Computed values

Calculations on orthorhombic Sc₂Zn₅Hg (#38) with MACE-MPA-0 (machine-learned potential) yield a cell volume V of 279.7 Å³ and a number of formula units Z of 2. With GGA-PBEsol, we obtain for orthorhombic Cs₂PbS₃ (#63) a conventional cell volume (Z = 4) of 828.5 Å³. With GGA-PBEsol, we obtain for Pb2MgF6 (Fmmm) a volume of the unit cell (36 atoms) of 480.4 Å³. With OFR2, we obtain for sulvanite Cu₃VS₄ (#215) a unit cell volume (8 atoms) of 151.8 Å³.